- defect chalcopyrite Ga2Se4Zn (I-4), based on the r2SCAN crystal structure: DD-RSH-CAM with spin-orbit coupling calculated energy gap 2.84 eV [lab value: band gap 2.2 eV (defect chalcopyrite, 298 K, approximate)]
- CsRbGe2F6 (Pm): DFT (PBEsol) arithmetic mean of the Voigt and Reuss shear moduli 6.91 GPa, E_VRH 17.85 GPa, isotropic Poisson ratio (VRH) 0.292, aggregate compressional wave velocity VP 2.498 km s⁻¹, transverse sound velocity vt of the polycrystalline aggregate 1.354 km s⁻¹
- SrLaMnWO6 (I-4): r2SCAN+U magnitude of CQ(La) 127 MHz, highest-frequency La NQR line 27.2 MHz, EFG Vzz (Mn) -0.99 ×10²¹ V/m², Mn quadrupolar asymmetry parameter ηQ 0.00, magnitude of CQ(Mn) 7.89 MHz, highest-frequency Mn NQR line 2.37 MHz
- I3NaO8 (P-4): r2SCAN meta-GGA longitudinal piezoelectric e constant maximised over direction 0.68 C m⁻², largest longitudinal piezoelectric charge coefficient 35.6 pC/N, highest shear-mode piezoelectric charge coefficient 74.4 pC/N, absolute hydrostatic piezoelectric constant dh 0.0 pC/N, largest longitudinal piezoelectric voltage constant 226 mV m/N, maximum thickness-mode electromechanical coupling coefficient k_t² 10.7 %
- Cd4S4TeZn (I-4): r2SCAN meta-GGA heat of formation -0.78 eV/atom
- Ag5Cl5Hg4P8 (C2/m): r2SCAN+rVV10 heat of formation -0.38 eV/atom
- Ag2Ga2STe3 (C2), at a temperature of 300 K: r2SCAN+rVV10 intragrain lattice thermal conductivity along a for a grain size of 100 nm 0.62 W/m·K, κL along b in a single 100 nm grain 0.61 W/m·K, grain-interior phonon thermal conductivity parallel to c at 100 nm grain size 0.57 W/m·K
- Ca2MgO3 (Immm), (010) surface, 11.6 Å thick: r2SCAN+D3(BJ) surface electron affinity 0.89 eV